Simulation summary

triclinic CdV₂(P₂O₇)₂ (space group P1̄) (at 300 kelvin) was studied in r²SCAN+U, where its κ_lat equals 2.1 W m-1 K-1, its κ_lat without phonon-isotope scattering equals 2.1 W m-1 K-1, its lattice thermal conductivity at a grain size of 100 nm equals 2.0 W m-1 K-1, its phonon thermal diffusivity equals 0.94 mm²/s, its constant-volume heat capacity equals 2.24 MJ/(m³ K) and its specific-heat-weighted anharmonic phonon linewidth in percent of frequency equals 3.1.